Computed values

According to r²SCAN with HSE06 band edges, Co_Li in cation-ordered rock-salt trilithium niobate (remark: further charges may be stable) has a unpaired electrons (charge +4) of 2, a unpaired electrons (charge +3) of 1, a unpaired electrons (charge +2) of 0.00, a unpaired electrons (charge +1) of 3 and a unpaired electrons (charge 0) of 2. According to r²SCAN+rVV10, Ba2AgAl (space group R3m) has a width of hyperbolic range of 0.00 eV and a mean interband ε2 from 800 to 2500 nm of 30. At the DFT-r2SCAN level, ZnCuY2As2O2 (space group #115) (at 300 K) (remark: metallic, and in good metals electrons carry most of the heat; the lattice part leaves out scattering by electrons, so may be too high) shows a lattice thermal conductivity (a) of 5.6 W/(m K), a lattice thermal conductivity (b) of 5.6 W/(m K) and a lattice thermal conductivity (c) of 1.4 W/(m K). At the DFT-r2SCAN level, the Co-Pt compound Co5Pt4 (space group #139) shows an interband ε2 (3 eV) of 14 and an interband ε2 (5 eV) of 5.9. According to r²SCAN+rVV10 shifted to the HSE06 gap, C12H14Cl4CuF2N2 (space group P21/c) has a refractive index at long wavelengths of 1.76, an electronic permittivity of 3.10, a refractive index at 589 nm of 1.82, a birefringence at long wavelengths of 0.070, a birefringence at 589 nm of 0.044 and a Abbe number of 14. According to r²SCANh, Sr16Ag2Zr3Ti11O46(O2) (space group P1) has an energy of formation of -3.19 eV per atom. At the PBEsol + spin-orbit coupling level, the tantalum nickel phosphide Ta4NiP (space group #124) shows a plasma energy (a) of 2.5 eV and a plasma energy (c) of 3.4 eV. According to DFT-r2SCAN, ErSeO3Cl (space group #62) has a hole mass (along a) of 2.5 m_e, a hole mass (along c) of 3.5 m_e and a hole mass (along b) of 8.1 m_e. According to r²SCAN+rVV10, the (101) surface of strontium bismuth oxide Sr4Bi2O (space group #139) (outermost layer a half-occupied layer of SrO, subsurface Sr) has a computed gap at face of 0.85 eV. At the r²SCAN with HSE06 band edges level, Li_Sr in strontium gallium oxide Sr3Ga4O9 (space group #2) (site 2i at 0.06 0.05 0.19) shows a zero phonon line (electron capture at charge 0) of 2.90 eV, a relaxation energy (electron capture at charge 0) of 1.13 eV, a mean phonon energy (electron capture at charge 0) of 49 meV, a lower bound on the Huang Rhys factor (electron capture at charge 0) of 23.1, a classical barrier to nonradiative capture (electron capture at charge 0) of 0.69 eV and an emission peak if radiative (electron capture at charge 0) of 1.77 eV. According to r²SCAN+U, the thallium cerium tin bromide TlCeSn2Br8 (space group #10) has a magnetisation of 0.026 T. At the r²SCAN+rVV10 level, the yttrium aluminum oxide Y4Al2O (space group #139) shows an elongation of the equilibrium shape of 1, a flatness of the equilibrium shape of 1.25, a share of the equilibrium shape on its main form of face of 28 %, a mean surface energy of the equilibrium shape of 1.162 J/m², a formation energy of a 5 nm particle of -0.921 eV per atom and a sphericity of the equilibrium shape of 0.94. According to DFT-r2SCAN, the Ba-Ag-Zn-In compound Ba2AgZn4In3 (space group #115) has an electrons per atom (filled shells, In 5s) of 1.6, a band centre from the Fermi level (filled shells, In 5s) of -5.43 eV, an electrons per atom (filled shells, In 5p) of 3.3 and a band centre from the Fermi level (filled shells, In 5p) of -1.98 eV. At the DFT-r2SCAN level, rock-salt AgF (space group Fm-3m) shows an energy of formation of -1.15 eV per atom. Measurements on it find a formation enthalpy of -204.6 kJ/mol, or -1.06 eV/atom (298 K). According to r²SCAN+rVV10, the (110) surface of copper mercury gallium telluride CuHg2GaTe4 (space group #121) (outermost layer a half-occupied layer of Hg2Te2, subsurface CuGaTe2) has an outer atoms move out from slab middle (Hg) of -0.78 Å and an outer atoms move out from slab middle (Te) of 0.12 Å. According to DFT-r2SCAN, the Nd-Tl compound Nd3Tl5 (space group #63) has a mean Bader charge (Nd) of 1.39 e and a mean Bader charge (Tl) of -0.83 e. At the r²SCAN+rVV10 with HSE06 band edges level, R-3c LaAlO3(11-20) on Fd-3m Ca2Nb2O7(110) shows a valence offset (film less substrate) of -0.573 eV and a conduction offset (film less substrate) of 1.74 eV. According to DFT-r2SCAN, the Y-Ir-Ga compound Y5Ir2Ga (space group #140) has an electrons per atom (filled shells, Y 4d) of 2.0, a band centre from the Fermi level (filled shells, Y 4d) of -2.15 eV, an electrons per atom (filled shells, Ir 5d) of 8.1, a band centre from the Fermi level (filled shells, Ir 5d) of -2.75 eV, an electrons per atom (filled shells, Ga 4s) of 1.3 and a band centre from the Fermi level (filled shells, Ga 4s) of -6.21 eV. At the DFT-r2SCAN level, the Sc-Fe-Al compound ScFe2Al10 (space group #63) shows a nearest neighbours (Fe–Al) of 2.46 Å, a nearest neighbours (Al–Al) of 2.53 Å and a nearest neighbours (Sc–Al) of 3.00 Å. According to PET-OMat-S (machine-learned potential), the lead cadmium tin sulfide Pb2CdSnS4 (space group #99) (+1.5% biaxial strain in the (001) plane, other dimensions held) has an energy relative to the unstrained cell of 4.512 meV/atom and a mean in-plane stress, positive in tension of 1.813 GPa. According to DFT-r2SCAN, beta-HfB2O5 has an electronic permittivity of 3.78, an ionic permittivity of 7.15, a refractive index of 1.94, a birefringence of 0.027, a reflectance below the gap of 0.103 and an electronic polarisability of 7.80 Å³ per formula unit. At the DFT-r2SCAN level, the 119Sn Mössbauer spectrum of scandium hafnium tin carbide ScHf3Sn2C2 (space group #156) shows a mean isomer shift against CaSnO3 or SnO2 of 2.07 mm/s. At the r²SCAN+rVV10 level, the iridium sulfide Ir3S8 (space group #148) shows an energy of formation of -0.46 eV per atom. At the r²SCAN+rVV10 shifted to the HSE06 gap level, KAgThCl6 (space group P-31c) shows a refractive index at long wavelengths of 1.70, an electronic permittivity of 2.88, a refractive index at 589 nm of 1.72, a birefringence at long wavelengths of 0.018, a birefringence at 589 nm of 0.021 and a Abbe number of 41.